According to r2SCAN meta-GGA, the 119Sn Mössbauer spectrum of Y5Sn3 in I4/mcm has a mean isomer shift against CaSnO3 or SnO2 of 1.75 mm/s.
At the r2SCAN meta-GGA level, intermetallic Hf8Co3Cu in #21 shows a formation energy of -0.2 eV per atom.
At the r2SCAN+rVV10 level, the bismuth rhodium telluride BiRhTe in #198 shows a shear modulus of 61 GPa and a Young's modulus of 155 GPa.
At the HSE06 hybrid DFT level, NbBO4 in I41/amd shows a bulk modulus in HSE06 of 286 GPa, a shear modulus in HSE06 of 162 GPa and a Young's modulus in HSE06 of 409 GPa.